DFT results

r2SCAN, of the electrons alone, at long wavelengths predicts that Cs3Sc3Zr2S10 [Cm, No. 8] has a double refraction of 0.493 and a refraction index of 2.288.